Computed values

At the SevenNet-0 (machine-learned potential) level, B2La2N2NiPt [No. 115] shows a volume of the conventional unit cell of 110.4 Å³, a number of formula units Z of 1 and a volume per atom of 13.80 Å³.

At the TM level, alpha-ThSi2-type LaSi2 [I41/amd] shows a unit cell volume of 252.0 Å³ and a number of atoms in the cell of 12.

According to PBEsol, Ti2In3 [P4/m] has a cell volume (10 atoms) of 192.4 Å³.

At the r2SCAN level, BaCoAs2 [Fmm2] shows a volume of the unit cell of 745.9 Å³, a number of formula units Z of 8 and a volume per atom of 23.31 Å³.

According to HSE06, MgMoO4 [P21/c] has a cell volume of 635.8 Å³, a number of atoms in the cell of 24 and a volume per atom of 26.49 Å³.

According to PET-OMat-S (machine-learned potential), Al2InN4Sc [No. 40] has a unit cell volume of 411.5 Å³, a number of formula units Z of 4 and a volume per atom of 12.86 Å³.

At the r2SCAN level, AuCsO [No. 63] shows a unit cell volume of 369.7 Å³ and a number of atoms in the cell of 12.

At the PBEsol level, Cd4Te5Zn [No. 82] shows a unit-cell volume of 655.7 Å³ and a number of formula units Z of 2.

According to r2SCAN, ZrBeSi [I41md] has a unit cell volume of 175.0 Å³ and a number of formula units Z of 4.

At the PBEsol level, Fe2SiTi [No. 225] shows a unit cell volume (Z = 4) of 178.1 Å³ and a volume per atom of 11.13 Å³.

At the PBE level, Cd2MgO4Zn [No. 156] shows a conventional cell volume (8 atoms) of 116.7 Å³.

At the r2SCAN level, PbPd8Zn2 [No. 12] shows a unit cell volume (Z = 2) of 339.1 Å³.

According to PET-MAD-S 1.6 (machine-learned potential), YSc4Al2N7 [I4mm] has a cell volume V of 312.3 Å³ and a number of formula units Z of 2.

At the HSE06 level, BeCu2S2Se2Si [No. 5] shows a unit cell volume of 292.2 Å³, a number of formula units Z of 2 and a volume per atom of 18.26 Å³.

At the HSE06+D3(BJ) level, C10H8Br2Cl2Bi2Pt [No. 2] shows a unit-cell volume (Z = 1) of 368.2 Å³ and a volume per atom of 14.73 Å³.

At the PBE level, C3Si2U4 [No. 123] shows a cell volume of 145.7 Å³, a number of formula units Z of 1 and a volume per atom of 16.19 Å³.